orthorhombic Co1 Hf1 Zr2 (Cmcm) was studied in r2SCAN, where its sizes of spin moments (with spin-orbit coupling, Co) equals 0.88 μB. tetragonal Cu2 O2 Sc1 Se2 Y1 (P4mm) was studied in r2SCAN + SOC (remark: The undoped crystal's own electrons and holes change the coefficient by 10 μV/K or more up to 10¹⁸ per cm³ at 900 K, and the second set's often at heavier doping and lower temperature too. Those values hang on the gap, and on giving electrons and holes the same relaxation time. r2SCAN usually makes a gap too narrow. HSE06 gives these bands a gap of 2.10 eV), where its undoped Seebeck coefficient (900 K) equals 26 μV/K. Fd-3m Si(100) on P4/nmm BiOF(001) was studied in r2SCAN+rVV10 with HSE06 band edges, where its valence offset (film less substrate) equals 3.78 eV. tetragonal Au1 Cu2 Se4 Si1 (I-42m) was studied in r2SCAN, where its states at the Fermi level per eV per atom of its element (Cu 3d) equals 0.81, its states at the Fermi level per eV per atom of its element (Au 5d) equals 0.73, its states at the Fermi level per eV per atom of its element (Si 3p) equals 0.064 and its states at the Fermi level per eV per atom of its element (Se 4p) equals 0.88. Within r2SCAN with HSE06 band edges, the YGe–Ge(111) interface is found to have an electron barrier of 0.47 eV and a hole barrier of 0.18 eV. monoclinic B2 Ba1 Cu1 O5 (C2) was studied in r2SCAN, where its bulk modulus equals 62 GPa. Within r2SCAN, tetragonal Ga1 In1 Sc2 (P4/mmm) is found to have an electrons per atom (filled shells, Ga 4s) of 1.2, a band centre from the Fermi level (filled shells, Ga 4s) of -6.61 eV, an electrons per atom (filled shells, Ga 4p) of 2.4 and a band centre from the Fermi level (filled shells, Ga 4p) of -2.54 eV. Within PBEsol, monoclinic Br1 Cl1 Mg2 S4 Sb2 (Cm) is found to have a longitudinal speed of sound in a polycrystal of 4.233 km/s, a transverse speed of sound in a polycrystal of 2.490 km/s and an elastic Debye temperature of 291.8 K. L21 Rh2MnAl was studied in r2SCAN, where its interband ε2 (0.5 eV) equals 36, its interband ε2 (0.75 eV) equals 27, its interband ε2 (1 eV) equals 30, its interband ε2 (1.25 eV) equals 26, its interband ε2 (1.5 eV) equals 23 and its interband ε2 (2 eV) equals 19. monoclinic Bi1 F1 O1 (P21/c) was studied in r2SCAN shifted to the HSE06 gap + SOC, where its onset of direct absorption at 1 per μm equals 3.93 eV, its calculated onset above band gap equals 0.03 eV, its onset of direct absorption at 10 per μm equals 4.16 eV, its direct absorption at 589 nm equals 0.00 per μm and its efficiency of an ideal solar cell 0.5 μm thick by direct absorption equals 0.1 %. RuIrNi2Al4 (Pmm2) (+0.75% biaxial strain in the (001) plane) was studied in PBEsol, where its energy relative to the unstrained cell equals 1.667 meV/atom and its mean in-plane stress, positive in tension equals 2.793 GPa. monoclinic Ga3 In2 Zn2 (C2/m) was studied in r2SCAN, where its mean Bader basin volume (Zn) equals 16.7 Å³, its mean Bader basin volume (In) equals 22.9 Å³ and its mean Bader basin volume (Ga) equals 19.0 Å³.